| Crystal | Space group | Theory | Result |
|---|---|---|---|
| chromium plutonium nitride (Cr₂Pu₃N₆) | I4/mmm | r²SCAN | nearest neighbours (Cr–N) 1.84 Å; nearest neighbours (Pu–N) 2.22 Å |
| intermetallic CrRu₂ | Cm | r²SCAN | nearest neighbours (Cr–Ru) 2.60 Å; nearest neighbours (Ru–Ru) 2.63 Å |
| intermetallic HfNi₄Ru | F4̄3m | r²SCAN | nearest neighbours (Ni–Ni) 2.35 Å; nearest neighbours (Ni–Ru) 2.77 Å; nearest neighbours (Hf–Ni) 2.78 Å |
| C₃H₁₄FInN₂O₆P₂ | P1̄ | r2SCAN+rVV10 | nearest neighbours (N–H) 1.03 Å; nearest neighbours (H–C) 1.09 Å; nearest neighbours (H–P) 1.40 Å; nearest neighbours (P–O) 1.51 Å; nearest neighbours (H–F) 1.68 Å; nearest neighbours (In–O) 2.09 Å |
| Sm3Ru2Ge2 | Pbcm | r²SCAN | nearest neighbours (Ru–Ge) 2.53 Å; nearest neighbours (Sm–Ru) 2.86 Å |
| Li2NpSnBr8 | P-1 | r2SCAN+U | nearest neighbours (Li–Br) 2.50 Å; nearest neighbours (Np–Br) 2.74 Å; nearest neighbours (Sn–Br) 2.93 Å |
| intermetallic Am₂Bi | I4/mmm | r2SCAN+rVV10 | nearest neighbours (Am–Bi) 3.27 Å; nearest neighbours (Am–Am) 3.33 Å |
| G-La2Si2O7 | P21/c | r²SCAN | nearest neighbours (Si–O) 1.61 Å; nearest neighbours (La–O) 2.30 Å |
| intermetallic ZrNiRuIn | F4̄3m | r²SCAN | nearest neighbours (Ni–In) 2.77 Å; nearest neighbours (Ru–In) 2.77 Å; nearest neighbours (Zr–Ni) 2.77 Å |
| intermetallic Ba₂Mg₃In₅ | Ibam | r²SCAN | nearest neighbours (Mg–In) 2.87 Å; nearest neighbours (In–In) 2.96 Å; nearest neighbours (Ba–In) 3.70 Å |
| Mg3Zn11 | Immm | r²SCAN | nearest neighbours (Zn–Zn) 2.50 Å; nearest neighbours (Mg–Zn) 2.84 Å |
| Nb₂S₂ICl | Imm2 | r²SCAN | nearest neighbours (Nb–S) 2.39 Å; nearest neighbours (Nb–Cl) 2.71 Å; nearest neighbours (Nb–I) 2.99 Å |